{"compound": "intermetallic WCoRu2", "space_group": "P4/mmm", "method": "r2SCAN", "formation energy relative to the convex hull [meV/atom]": 86, "cohesion energy [eV atom⁻¹]": 6.27, "density of states at the Fermi level [per eV per atom]": 0.76, "bare Sommerfeld coefficient [mJ/(mol K²)]": 7.20, "ρ_calc [g/cc]": 13.9, "formation enthalpy with spin-orbit coupling [eV atom⁻¹]": 0.057}
{"compound": "intermetallic ScRh2Sn", "space_group": "Fm-3m", "method": "r2SCAN", "formation energy relative to the convex hull [meV/atom]": 20, "cohesion energy [eV atom⁻¹]": 5.46, "density of states at the Fermi level [per eV per atom]": 0.49, "bare Sommerfeld coefficient [mJ/(mol K²)]": 4.64, "ρ_calc [g/cc]": 9.33, "formation enthalpy with spin-orbit coupling [eV atom⁻¹]": -0.917}
{"compound": "magnesium iridium germanide MgIrGe", "space_group": "Pnma", "method": "r2SCAN", "formation energy relative to the convex hull [meV/atom]": 0.0, "cohesion energy [eV atom⁻¹]": 4.77, "density of states at the Fermi level [per eV per atom]": 0.36, "bare Sommerfeld coefficient [mJ/(mol K²)]": 2.52, "ρ_calc [g/cc]": 9.80, "formation enthalpy with spin-orbit coupling [eV atom⁻¹]": -0.518}
{"compound": "intermetallic Ag5Au5Sn2", "space_group": "C2/m", "method": "r2SCAN", "formation energy relative to the convex hull [meV/atom]": 52, "cohesion energy [eV atom⁻¹]": 3.20, "density of states at the Fermi level [per eV per atom]": 0.29, "bare Sommerfeld coefficient [mJ/(mol K²)]": 8.2, "ρ_calc [g/cc]": 13.27, "formation enthalpy with spin-orbit coupling [eV atom⁻¹]": -0.033}